With PBEsol+D3, we obtain for zinc-blende AlAs [F-43m] an electron band mass of 0.30 mₑ. When AlAs (F-43m) is measured, the electron mass is 0.71 m_e (density-of-states, X minimum). With r2SCAN meta-GGA, we obtain for double perovskite Sr<sub>2</sub>CaWO<sub>6</sub> [P2<sub>1</sub>/c, no. 14] a heat of formation of -3.06 eV atom⁻¹.